First-principles data

HSE06 hybrid DFT run on Sr4 Zn1 (space group I4/mmm) finished: cell volume V (Z = 2) = 459.2 Å³
MACE-MPA-0+D3(BJ) (machine-learned potential) run on PS2 (space group C2) finished: conventional cell volume (24 atoms) = 566.5 Å³
r2SCAN meta-GGA run on YNi2Zn7 (space group P6/mmm) finished: cell volume V = 147.9 Å³, number of formula units Z = 1
DFT (PBEsol) run on C1 Ge4 Si5 (space group I4̄m2) finished: unit cell volume = 372.4 Å³, number of atoms in the cell = 20
DFT (PBEsol) run on Li1 Ni2 Sb1 (space group Fm3̄m) finished: cell volume V (Z = 4) = 205.8 Å³, volume per atom = 12.86 Å³
mBEEF run on S1 Sn1 (space group P6₃/mmc) finished: conventional cell volume (4 atoms) = 100.7 Å³
DFT (PBEsol) run on As2 Ga7 P5 (space group I4̄m2) finished: unit-cell volume = 582.0 Å³, number of atoms in the cell = 28, volume per atom = 20.79 Å³
r2SCAN meta-GGA run on Co3NiCu8 (space group P-3m1) finished: cell volume = 134.9 Å³, number of atoms in the cell = 12
DFT (PBEsol) run on half-Heusler YNiSb finished: cell volume (12 atoms) = 246.6 Å³
PBEsol+D3(BJ) run on In1 Li1 S2 (space group P4̄m2) finished: conventional cell volume = 86.07 Å³, number of atoms in the cell = 4
r2SCAN meta-GGA run on Cd2 F8 Si1 (space group C2/m) finished: conventional cell volume (Z = 2) = 274.3 Å³, volume per atom = 12.47 Å³
rMS-RPBEl run on O2 W1 (space group I4₁/amd) finished: unit cell volume (12 atoms) = 131.3 Å³
SevenNet-l3i5 (machine-learned potential) run on Sc4TiIr5 (space group P4/mmm) finished: cell volume V (10 atoms) = 165.6 Å³
MS0 run on O4 Sb1 V1 (space group Cmc2₁) finished: unit cell volume (Z = 4) = 301.2 Å³
r²SCAN+U run on Ba3 Fe2 O8 (space group C2/m) finished: volume of the conventional unit cell = 405.6 Å³, number of atoms in the cell = 26
r²SCAN+rVV10 run on B1 Li2 Pd3 (space group P4₃32) finished: volume of the unit cell = 307.4 Å³, number of atoms in the cell = 24, volume per atom = 12.81 Å³
GFN1-xTB (tight binding) run on Al3 As3 In1 P1 (space group Amm2) finished: unit-cell volume (16 atoms) = 362.6 Å³
DFT (PBEsol) run on I9 Ni1 Pt2 (space group P321) finished: unit cell volume = 375.9 Å³, number of formula units Z = 1, volume per atom = 31.33 Å³
SevenNet-l3i5 (machine-learned potential) run on Fe1 Mn2 Zn3 (space group P4/mmm) (remark: not the ground state) finished: volume of the conventional unit cell = 161.3 Å³, number of atoms in the cell = 12
r²SCAN+rVV10 run on Pa2 S5 Tl1 (space group I4/mcm) finished: cell volume = 768.6 Å³, number of formula units Z = 4
OFR2 run on Os1 Si2 (space group Fm3̄m) finished: unit cell volume = 183.4 Å³, number of formula units Z = 4
vdW-DF-cx run on In4 S1 Se2 Te1 (space group P3m1) finished: unit-cell volume = 239.6 Å³, number of atoms in the cell = 8, volume per atom = 29.95 Å³
r²SCAN+D4 run on Nd3Te4 (space group I-43d) finished: unit cell volume (28 atoms) = 863.0 Å³
r2SCAN meta-GGA run on Co2 Ni1 Si5 V1 (space group P3m1) finished: volume of the unit cell = 115.5 Å³, number of formula units Z = 1, volume per atom = 12.83 Å³
HSE06 hybrid DFT run on Mg2AgAu4 (space group I4/mmm) finished: volume of the conventional unit cell (Z = 2) = 265.5 Å³
DFT-LDA run on Ba1 Br1 H1 S1 (space group P6₃mc) finished: unit cell volume (8 atoms) = 216.6 Å³
r2SCAN meta-GGA run on Mg4Ag3In2 (space group C2/m) finished: unit cell volume = 354.8 Å³, number of atoms in the cell = 18
DFT (PBEsol) run on D022-TiGa3 (space group I4/mmm) finished: unit-cell volume = 122.9 Å³, number of formula units Z = 2
DFT (PBE) run on MoP (space group P63/mmc) finished: cell volume = 58.30 Å³, number of atoms in the cell = 4, volume per atom = 14.57 Å³
r2SCAN meta-GGA run on Mg3 O4 Zn1 (space group I4/mmm) finished: volume of the conventional unit cell = 150.4 Å³, number of formula units Z = 2, volume per atom = 9.400 Å³
PET-MAD-S 1.6+D3(BJ) (machine-learned potential) run on demicheleite-(Cl) (BiSCl) (space group Pnma) finished: cell volume = 309.0 Å³, number of formula units Z = 4
r2SCAN meta-GGA run on ordered NiSe₁.₅S₀.₅ (space group P2/m) finished: cell volume (12 atoms) = 215.6 Å³